{"formula": "BaHgO₂", "sg": "Pnnm", "xc": "HSE06", "calculated E_g [eV]": 3.97}
{"formula": "Ge₄Si", "sg": "I4₁/a", "xc": "r2SCAN+rVV10, averaged at 300 K", "⟨m_h*⟩ [m_e]": 0.24}
{"formula": "NaO₂Sc", "sg": "Fd3̄m", "xc": "r2SCAN+rVV10", "net magnetic moment μ [μB per atom]": 0.00}
{"formula": "monoclinic Ag₃O₄V", "xc": "HSE06", "calculated E_g [eV]": 1.99}
{"formula": "Al₃As₄B", "sg": "P4̄3m", "xc": "PBEsol", "directionally averaged lattice thermal conductivity κ_L at room temperature [W/m-K]": 61.71, "Tr(κ_L)/3 at room temperature with zero isotopic mass variance [W/m-K]": 61.88}
{"formula": "GeLiSbTe₃", "sg": "P3m1", "xc": "r2SCAN, of the electrons alone, at long wavelengths", "optical anisotropy Δn": 1.398, "refractive index": 4.930}
{"formula": "AlCNTi", "sg": "R3m", "xc": "MACE-MPA-0 (machine-learned potential)", "B_0 [GPa]": 222}
{"formula": "Cs2AgBiI6", "sg": "I4/m", "xc": "HSE06", "calculated E_g [eV]": 1.73}
{"formula": "AgBiBr₂Te", "sg": "Cmcm", "xc": "r2SCAN+rVV10", "net magnetic moment μ [μB per atom]": 0.00}
{"formula": "bcc Ba", "case": "+1.2% uniaxial strain along [111]", "xc": "PBEsol", "resistivity–mean free path product in the basal plane [10⁻¹⁶ Ω m²]": 23.66, "c-axis resistivity–mean free path product [10⁻¹⁶ Ω m²]": 22.77, "strain-induced change in total energy [meV/atom]": 0.624, "σ_uniaxial (tensile > 0) [GPa]": 0.283}
{"formula": "Ba2SrBr6", "sg": "I4/mmm", "xc": "TASK", "TASK-calculated energy separation between the lowest direct gap and the fundamental gap [eV]": 0.00}
{"formula": "m-Li₂O₃Zr", "xc": "r2SCAN+rVV10", "net magnetic moment μ [μB per atom]": 0.00}
{"formula": "hcp Cd", "case": "(0001) face, 15.9 Å film", "xc": "PBEsol+D3(BJ)", "calculated E_g [eV]": 0.00, "experimental value": "bulk Cd (P63/mmc): band gap 0 eV (a metal, no gap)"}
{"formula": "CsCl-type RuSi", "case": "-1.5% uniaxial strain along [110]", "xc": "PET-OMAD-S (machine-learned potential)", "lowest optical-branch frequency at the BZ center (negative for an imaginary mode) [cm⁻¹]": 216.9}
{"formula": "MnO", "sg": "Pmn2₁", "case": "transition: Néel", "xc": "PBE force theorem", "Curie–Weiss temperature from the magnetic force theorem [K]": -1816, "spin-wave bandwidth (magnetic force theorem) [meV]": 155, "magnon velocity from the magnetic force theorem [km s⁻¹]": 31.1, "experimental value": "MnO (fcc, Fm-3m): Curie-Weiss temperature -610 K"}
{"formula": "Mn₄NiP₄Si", "sg": "I4̄2m", "xc": "r2SCAN", "calculated E_g [eV]": 0.09}
{"formula": "Si₅Sn₃", "sg": "P4̄m2", "xc": "r2SCAN", "calculated E_g [eV]": 0.32}
{"formula": "Ni₂ScSi₅", "sg": "Cmmm", "xc": "PBE", "net magnetic moment μ [μB per atom]": 0.00}
{"formula": "B₂C₂Pr", "sg": "P4/mbm", "xc": "PBEsol, fully quasi-harmonic", "average linear CTE at room temperature from full quasi-harmonic PBEsol calculations [10⁻⁶/K]": 5.7}
{"formula": "Li2RuZn3", "sg": "P-3m1", "xc": "r2SCAN", "shear elastic modulus [GPa]": 33, "E-modulus [GPa]": 88}
{"formula": "cubic perovskite Cl₃CsMn", "xc": "PBEsol+DMFT at 600 K", "share of the density of states projected onto magnetic ions at the poorer gap edge in dynamical mean-field theory (0 if there is no gap or a wide band sets it) [%]": 0.0, "mean persistent Mn moment (DMFT) [Bohr magnetons]": 4.9}
{"formula": "ZrSiC2", "sg": "R3m", "case": "at 20 GPa", "xc": "mBJ", "calculated E_g (direct) [eV]": 1.462}
{"formula": "C7Si5", "sg": "C2", "xc": "r2SCAN", "lowest optical-branch frequency at the BZ center (negative for an imaginary mode) [cm⁻¹]": 291.2}
{"formula": "B₁₂Nb₂Ti₅", "sg": "Immm", "xc": "r2SCAN", "B_0 [GPa]": 264}
{"formula": "ThV2O6", "sg": "P4/mmm", "xc": "r2SCAN", "enthalpy of formation [eV/atom]": -3.09}
{"formula": "InAsF6", "sg": "R-3", "xc": "r2SCAN+rVV10", "volume [A^3/atom]": 14.4}
{"formula": "LiTa2S4", "sg": "P-3m1", "xc": "isotropic Eliashberg theory in PBEsol", "isotropic Eliashberg T_c [K]": 0.7}
{"formula": "Ba₂S₆TiV", "sg": "P3̄m1", "xc": "r2SCAN", "enthalpy of formation [eV/atom]": -1.78}
{"formula": "MnScTiO4", "sg": "C2/c", "case": "double counting: following, kelvin: 600", "xc": "PBEsol+DMFT at 600 K, paramagnetic", "paramagnetic bandgap E_g calculated with DMFT [eV]": 0.6, "largest long-lived local moment along one axis in paramagnetic DMFT [Bohr magnetons]": 4.8, "largest DMFT instantaneous on-site magnetic moment (z component) [Bohr magnetons]": 4.85}
{"formula": "SrGa2I4", "sg": "Cmmm", "xc": "r2SCAN+rVV10", "net magnetic moment μ [μB per atom]": 0.00}
{"formula": "GaGeHSr", "sg": "P3m1", "case": "(011̄1) face", "xc": "r2SCAN+rVV10", "remark": "may be polar", "γ_surf [J m-2]": 1.12}
{"formula": "BOs", "sg": "P6₃/mmc", "xc": "r2SCAN", "volume [A^3/atom]": 10.3}